Nb2C (Pnma), (001) surface, ending in half a plane of Nb over C, C and 4 Nb by DFT (r2SCAN) => tensile surface stress averaged over directions 1.9 N/m
orthorhombic lithium borohydride by vdW-DF-cx => formation energy -0.32 eV per atom [measured: formation enthalpy = -44.6 kcal/mol (single crystal, 298 K)]
ZnIn2Te2S2 (P1) by r²SCAN+rVV10 => field gradient Vzz (Zn) -1.60 ×10²¹ V/m², field gradient's asymmetry (Zn) 0.96, quadrupole coupling size (Zn) 4.71 MHz, highest NQR line (Zn) 1.25 MHz
HfIr2Zn (P4/mmm, No. 123) by HSEsol+SOC => calculated band gap 0.00 eV
K2RaU2O7 (I4/mmm, No. 139) by r²SCAN+U => sizes of spin moments (with spin-orbit coupling, U) 0.79 μB
Hf3SSeTe4 (P3m1, No. 156) by vdW-DF-cx => calculated band gap 0.00 eV
PbHSe (P21/c, No. 14) by r²SCAN+rVV10 => electron mass (along b) 0.15 m_e, electron mass (along c) 0.17 m_e, electron mass (along a) 3.9 m_e
Cu2FeO2(BO3) (P21/c, No. 14) by r²SCAN+U => calculated band gap 1.17 eV